First-principles data

NbNi₉Cu₂ (P4/mmm), substitutional molybdenum on the niobium site, 1 out of 4 / r²SCAN / cell length a 3.561 angstrom / c lattice constant 10.52 angstrom / average bond length at the dopant site (12 nearest neighbors) 2.514 angstrom / volumetric strain based on volume per atom -0.371 %
Ti₂SnN (P6₃/mmc) / r²SCAN / formation enthalpy -1.15 eV per atom
1T-niobium(IV) selenide, substitutional scandium on the niobium site, Sc doping level: 25% / GFN1-xTB (tight binding) (remark: doubtful: it relaxed to a cell whose proportions differ from the given one's by over 8%) / average DOS within approximately ±0.4 eV of the Fermi level 1.282 states/eV per atom
MnP-type ruthenium monophosphide, at a pressure of 4 GPa / r²SCAN / longest P–X distance (X = first-shell neighbor) 2.723 angstrom / volumetric strain -1.869 %
SnSe1.889Te0.111 (P-3m1), random alloy / r2SCAN+rVV10 / alloy mixing energy E_mix 4.1 meV/atom / ΔH_mix/[x(1 − x)] 0.117 eV per shared site / density 5.84 g/cc / excess volume over the linear Vegard interpolation between end members 0.4 %
Na₂Ca₃Si₆O₁₆ (P1̄), substitutional nitrogen on the oxygen site, Wyckoff position 2i (0.28, 0.02, 0.54) / HSE / ε(0/-1) − E_v 2.41 eV / E_c − ε(0/-1) 3.68 eV
FeNi₆Al₃ (P2₁/m) / r²SCAN / average volume of iron atoms by Bader partitioning 10.8 Å³ / average volume of nickel atoms by Bader partitioning 14.4 Å³ / average volume of aluminum atoms by Bader partitioning 5.7 Å³
SrFeAl₉ (P6₃/mmc) / r²SCAN / D(E_F) 0.27 per eV per atom
Ti₅N (C2/c) / r²SCAN / average DOS within approximately ±0.4 eV of the Fermi level 0.820 states/eV per atom
TaPt (P4/nmm), -1.5% (100) biaxial strain / r²SCAN / lowest q = 0 optical phonon frequency ν_opt (minus sign if imaginary) 113.3 cm-1
lithium zinc antimonide (F4̄3m) / HSE / electronic contribution to the dielectric constant 11.7 / index of refraction 3.42 / Δn 0.000 / R (below E_g) 0.300 / clamped-ion polarisability 11.9 Å³ per formula unit
Ba₃Zn₂In₂ (C2/m) / r²SCAN / volume-normalized absorption cross section of a small nanosphere in water (400–700 nm) 27 μm²/μm³ / volume-normalized absorption cross section of a small nanosphere in water (700–1350 nm) 6.2 μm²/μm³
Lu₂PoS₂ (Immm) / r2SCAN shifted to the HSE06 gap + spin-orbit coupling / refractive index n_a at 589 nm 3.71 / refractive index n_b at 589 nm 2.71 / refractive index n_c at 589 nm 3.35
RbPbPO₄ (P2₁/m) / r²SCAN / average volume per atom 18.2 A^3/atom
Ni2PdAsTe (P21/m) / r²SCAN (remark: metallic, and in good metals electrons carry most of the heat) / bulk/shear modulus ratio 2.38 / longitudinal wave speed c_L 3.73 km/s / shear-wave speed c_s 1.93 km/s / average speed of sound 2.17 km/s / Debye characteristic temperature 252 K / minimum lattice thermal conductivity 0.64 W m-1 K-1
CaLaRu2Sn2 (P4mm), 119Sn Mössbauer spectrum / r²SCAN / ⟨δ⟩ relative to CaSnO₃ or SnO₂ 1.72 mm/s